compound  symmetry  method  result  experiment
Mn2Pt5Zn  P4mm  r2SCAN meta-GGA  density 16.26 g/cm³; cohesive energy 5.09 eV/atom; states at Fermi level 0.316 per eV per atom  -
AgGaCl5  I-4  r2SCAN+rVV10  density 3.57 g/cm³; energy above competing phases 20 meV/atom; cohesive energy 2.84 eV/atom; states at Fermi level 0.14 per eV per atom  -
MgSiTe5  I-4  r2SCAN+rVV10  density 5.12 g/cm³; energy above competing phases 46 meV/atom; cohesive energy 3.03 eV/atom  -
Ta2Ru4BeAs  P4/mmm  r2SCAN meta-GGA  density 12.46 g/cm³; cohesive energy 6.32 eV/atom; states at Fermi level 0.51 per eV per atom  -
LaLu3O6  P21/m  r2SCAN meta-GGA  density 9.28 g/cm³; energy above competing phases 41 meV/atom; cohesive energy 7.18 eV/atom  -
Lu2O2Te  I4/mmm  r2SCAN+rVV10  density 9.50 g/cm³; cohesive energy 6.68 eV/atom  -
alpha-MoSi2  -  r2SCAN meta-GGA  density 6.30 g/cm³; cohesive energy 5.46 eV/atom; states at Fermi level 0.068 per eV per atom  density 6310 kg/m³ (294 K)
AgTaS3  Cmcm  r2SCAN meta-GGA  density 6.86 g/cm³; energy above competing phases 0 meV/atom; cohesive energy 4.74 eV/atom; states at Fermi level 0.01 per eV per atom  AgTaS3 (phase not stated): density 6.82 g/cm³ (orthorhombic, layered)
SrS2  I4/mcm  r2SCAN meta-GGA  density 3.49 g/cm³; energy above competing phases 22 meV/atom; cohesive energy 4.19 eV/atom  -
KGeSiH  P3m1  r2SCAN meta-GGA  density 2.84 g/cm³; energy above competing phases 0 meV/atom; cohesive energy 3.12 eV/atom  -
TaNb2C3  P63/mmc  DFT (PBEsol)  density 10.16 g/cm³; states at Fermi level 0.37 per eV per atom  -
Ca3Ni8Ag  R3m  r2SCAN meta-GGA  density 6.69 g/cm³; energy above competing phases 56 meV/atom; cohesive energy 3.94 eV/atom; states at Fermi level 0.67 per eV per atom  -